DFT results

Calculations on C14H20O2S (P1) with r2SCAN+rVV10 shifted to the HSE06 gap yield a long-wavelength limit of the optical refractive index n$_∞$ of 1.69, an ion-clamped dielectric constant of 2.84, an index of refraction n for 589 nm light of 1.72, an optical anisotropy Δn in the long-wavelength limit of 0.180, a birefringence (λ = 589 nm) of 0.204 and a constringence of 32.
Calculations on AlTaVO$_6$ (P4$_2$nm) with r2SCAN+U shifted to the HSE06 gap yield a long-wavelength limit of the optical refractive index n$_∞$ of 2.21, an ion-clamped dielectric constant of 4.90, an index of refraction n for 589 nm light of 2.29, an optical anisotropy Δn in the long-wavelength limit of 0.061, a birefringence (λ = 589 nm) of 0.059 and a constringence of 20.
With r2SCAN shifted to the HSE06 gap, we obtain for NaBa$_3$Pu$_2$O$_9$ (Cm) a long-wavelength limit of the optical refractive index n$_∞$ of 2.08, an ion-clamped dielectric constant of 4.31, an index of refraction n for 589 nm light of 2.17, an optical anisotropy Δn in the long-wavelength limit of 0.062, a birefringence (λ = 589 nm) of 0.111 and an optical absorption edge at 1 μm⁻¹ (direct transitions only) of 2.62 eV.
Calculations on CoIn2IO8 (Cmmm) with r2SCAN shifted to the HSE06 gap yield a long-wavelength limit of the optical refractive index n$_∞$ of 2.10, an ion-clamped dielectric constant of 4.40, an index of refraction n for 589 nm light of 2.19, an optical anisotropy Δn in the long-wavelength limit of 0.316, a birefringence (λ = 589 nm) of 0.410 and a constringence of 14.
With r2SCAN+rVV10 shifted to the HSE06 gap, we obtain for Ba2NCl (R3m) a long-wavelength limit of the optical refractive index n$_∞$ of 2.21, an ion-clamped dielectric constant of 4.90, an index of refraction n for 589 nm light of 2.39, an optical anisotropy Δn in the long-wavelength limit of 0.040, a birefringence (λ = 589 nm) of 0.030 and an optical absorption edge at 1 μm⁻¹ (direct transitions only) of 2.40 eV.
With r2SCAN shifted to the HSE06 gap+SOC, we obtain for CsRb$_2$SbCl$_6$ (R3) a long-wavelength limit of the optical refractive index n$_∞$ of 1.73, an ion-clamped dielectric constant of 3.00, an index of refraction n for 589 nm light of 1.79, an optical anisotropy Δn in the long-wavelength limit of 0.023, a birefringence (λ = 589 nm) of 0.025 and a constringence of 19.
Calculations on silicon monotelluride (Cm) with r2SCAN+rVV10 shifted to the HSE06 gap yield a long-wavelength limit of the optical refractive index n$_∞$ of 3.22, an ion-clamped dielectric constant of 10.4, an index of refraction n for 589 nm light of 2.89, an optical anisotropy Δn in the long-wavelength limit of 0.280, a birefringence (λ = 589 nm) of 1.831 and an optical absorption edge at 1 μm⁻¹ (direct transitions only) of 1.28 eV.
Calculations on SrCa$_8$As$_6$ (R$\bar{3}$) with r2SCAN+rVV10 shifted to the HSE06 gap yield a long-wavelength limit of the optical refractive index n$_∞$ of 2.65, an ion-clamped dielectric constant of 7.00, an index of refraction n for 589 nm light of 3.05, an optical anisotropy Δn in the long-wavelength limit of 0.059, a birefringence (λ = 589 nm) of 0.120 and an optical absorption edge at 1 μm⁻¹ (direct transitions only) of 2.60 eV.
Calculations on Ga$_2$(SO$_4$)(TeO$_3$)(OH)$_2$ (P2$_1$/m) with r2SCAN+rVV10 shifted to the HSE06 gap yield a long-wavelength limit of the optical refractive index n$_∞$ of 1.79, an ion-clamped dielectric constant of 3.19, an index of refraction n for 589 nm light of 1.81, an optical anisotropy Δn in the long-wavelength limit of 0.078, a birefringence (λ = 589 nm) of 0.086 and a constringence of 44.
With r2SCAN shifted to the HSE06 gap, we obtain for Sr$_2$Zn$_2$O$_2$SeS (P3m1) a long-wavelength limit of the optical refractive index n$_∞$ of 2.12, an ion-clamped dielectric constant of 4.50, an index of refraction n for 589 nm light of 2.20, an optical anisotropy Δn in the long-wavelength limit of 0.149, a birefringence (λ = 589 nm) of 0.184 and a constringence of 18.
With r2SCAN shifted to the HSE06 gap, we obtain for SrCaSn (P2$_1$/m) a long-wavelength limit of the optical refractive index n$_∞$ of 3.68, an ion-clamped dielectric constant of 13.5, an index of refraction n for 589 nm light of 4.31, an optical anisotropy Δn in the long-wavelength limit of 0.087, a birefringence (λ = 589 nm) of 0.923 and an optical absorption edge at 1 μm⁻¹ (direct transitions only) of 0.73 eV.
With r2SCAN shifted to the HSE06 gap+SOC, we obtain for CsK4I5 (Immm) a long-wavelength limit of the optical refractive index n$_∞$ of 1.72, an ion-clamped dielectric constant of 2.95, an index of refraction n for 589 nm light of 1.76, an optical anisotropy Δn in the long-wavelength limit of 0.003, a birefringence (λ = 589 nm) of 0.004 and a constringence of 26.